{"formula": "As2 Ba3 Pd1", "sg": "Pnma, No. 62", "xc": "r2SCAN+rVV10", "electron mass (along b) [m_e]": 0.43, "electron mass (along c) [m_e]": 0.45, "electron mass (along a) [m_e]": 1.4}
{"formula": "F5 Li1 Tc1", "sg": "C2/c, No. 15", "xc": "r2SCAN", "largest spin moment within a sphere [μB]": 1.67, "mean spin splitting in the top 1 eV of filled states [eV]": 0.024, "mean spin splitting in the bottom 1 eV of empty states [eV]": 0.012, "best other order less best altermagnet [meV per magnetic atom]": 0.0}
{"formula": "Br11 Ir1 La6", "sg": "C2/m, No. 12", "xc": "r2SCAN+rVV10", "electrons per atom (filled shells, Br 4p)": 5.3, "band centre from the valence band top (filled shells, Br 4p) [eV]": -4.79}
{"formula": "Cu1 O4 V1", "sg": "Imma, No. 74", "xc": "HSE06", "electronic permittivity": 6.48, "refractive index": 2.55, "birefringence": 1.198, "reflectance below the gap": 0.190, "electronic polarisability [Å³ per formula unit]": 9.80}
{"formula": "Al2 La1 Mg1 Pt2", "sg": "P-3m1, No. 164", "case": "Mn at the Mg position, 1 of 6 replaced", "xc": "PBEsol", "substitution energy [eV]": 0.62}
{"formula": "Ba6 F1 Ga2 N1", "sg": "Fm-3m, No. 225", "xc": "r2SCAN+rVV10", "colour CIELAB (L*)": 68, "colour CIELAB (a*)": 0.00, "colour CIELAB (b*)": 4, "colour CIELAB (C*)": 4}
{"formula": "Au3 Pt1 Sc4", "sg": "Pmmm, No. 47", "xc": "r2SCAN", "remark": "metallic, and in good metals electrons carry most of the heat", "bulk over shear modulus": 2.94, "longitudinal sound speed [km/s]": 4.12, "transverse sound speed [km/s]": 1.99, "mean sound speed [km/s]": 2.24, "Debye temperature [K]": 250, "minimum lattice thermal conductivity [W/(m K)]": 0.63}
{"formula": "Fe1 Li2 O8 Pd3", "sg": "R-3m, No. 166", "xc": "r2SCAN", "magnetisation [T]": 0.30, "spin polarisation at Fermi level [%]": -99}
{"formula": "Ti3TcZn2", "sg": "P4/mmm", "xc": "r2SCAN", "quadrupole coupling size (Zn) [MHz]": 1.66, "highest NQR line (Zn) [MHz]": 0.448}
{"formula": "BaSc2Te4O12", "sg": "P-1", "case": "-2.4% uniaxial strain along [100]", "xc": "r2SCAN", "lattice constant a [Å]": 5.506, "lattice constant b [Å]": 7.268, "lattice constant c [Å]": 8.071, "density [g/cm³]": 4.799, "mean distance to the nearest neighbour [Å]": 1.929, "shortest distance from Sc to its first shell of neighbours [Å]": 2.063}
{"formula": "Cl1 Co1 F1", "sg": "P21/m, No. 11", "xc": "r2SCAN+rVV10", "lowest optical phonon at the zone centre (negative if imaginary) [cm⁻¹]": 86.09}
{"formula": "B1 Ba1 O4 Sb1", "sg": "Pnma, No. 62", "case": "H interstitial", "xc": "HSE06", "transition level above valence band (+1/-1) [eV]": 3.33, "transition level below conduction band (+1/-1) [eV]": 1.50}